First-principles data

| formula | symmetry | functional | result |
|---|---|---|---|
| Ti3Mo3IrCu | R3 | HSE12 | volume of the conventional unit cell (hexagonal axes) 357.8 Å³; number of atoms in the cell 24 |
| δ-WN | P-6m2 | CHGNet 0.3.0 (machine-learned potential) | volume of the conventional unit cell (2 atoms) 20.80 Å³ |
| Sc3TlN | Pm-3m | r²SCAN | volume of the conventional unit cell 88.25 Å³; number of formula units Z 1 |
| Sn7Ge3O20 | P2/c | r²SCAN | volume of the conventional unit cell 661.2 Å³; number of formula units Z 2 |
| SnZn5Se5Te | P3m1 | r²SCAN | volume of the conventional unit cell 310.9 Å³; number of formula units Z 1 |
| GeNCl | Pca2_1 | r2SCAN+D4 | volume of the conventional unit cell 236.4 Å³; number of formula units Z 4 |
| 2H-SiGe | - | GGA-PBE | volume of the conventional unit cell 88.36 Å³; number of atoms in the cell 4 |
| GeSi9 | R3m | GGA-PBE | volume of the conventional unit cell (hexagonal axes, 30 atoms) 622.2 Å³ |
| Sr2ZrTiO6 | I4/m | GGA-PBE | volume of the conventional unit cell 263.2 Å³; number of formula units Z 2; volume per atom 13.16 Å³ |
| GaAl2As3 | I-4m2 | optB88-vdW | volume of the conventional unit cell 284.9 Å³; number of atoms in the cell 12 |
| Zr5TaRu8Al2 | P2/m | HSE | volume of the conventional unit cell 255.7 Å³; number of atoms in the cell 16 |
| BaLiBi | P6_3/mmc | MACE-MPA-0 (machine-learned potential) | volume of the conventional unit cell (Z = 2) 200.4 Å³ |
| CoRhAg2Te8 | C2/m | GGA-PBEsol | volume of the conventional unit cell (24 atoms) 590.4 Å³ |
| HfPd8 | I4/mmm | MS-B86bl | volume of the conventional unit cell (18 atoms) 272.7 Å³ |
| Cs2HfTa3O9F3 | P-43m | r²SCAN | volume of the conventional unit cell 1191 Å³; number of formula units Z 4; volume per atom 16.54 Å³ |
| Hf2TiO6 | P-3m1 | MACE-MPA-0+D3(BJ) (machine-learned potential) | volume of the conventional unit cell (9 atoms) 91.96 Å³ |